crystal & symmetry & method & modulus of rigidity [GPa] & Young's modulus E [GPa] & Poisson's ratio σ & crystallographic density D$_x$ [g/cc] & bulk modulus −V(∂P/∂V) [GPa] & universal anisotropy factor A$_U$ \\
\hline
LuNi4As2 & P42/mnm & r2SCAN meta-GGA & 68.0 & 179 & 0.32 & 9.81 & 165 & 0.21 \\
Ti$_4$SnS$_8$ & R$\bar{3}$m, rhombohedral & r2SCAN meta-GGA & 33.9 & 80.0 & 0.18 & 3.39 & 38.6 & 1.2 \\
CaZr4Se8 & R-3m & r2SCAN+rVV10 & 30.1 & 73.1 & 0.21 & 5.12 & 38.5 & 1.3 \\
Ca$_3$Pt$_4$Zn$_4$ & Immm, orthorhombic & r2SCAN meta-GGA & 31.3 & 84.6 & 0.35 & 9.24 & 95.9 & 0.46 \\